Simulation summary

r2SCAN predicts that CuCoLaGe$_{2}$ (space group I-4m2, tetragonal) has a hull distance of 20 meV atom⁻¹, a cohesive energy of the solid of 4.61 eV atom⁻¹, an electronic DOS g(E$_{F}$) of 0.33 per eV per atom, a γ$_{bare}$ of 3.85 mJ/(mol K²) and a density ρ of 7.54 g/cm3.

PBEsol+DMFT gives the (010) surface of MoNb$_{5}$ (space group Cmmm, orthorhombic) (20.5 Å thick layer) an electronic heat capacity coefficient of 17.550 mJ/(mol K²).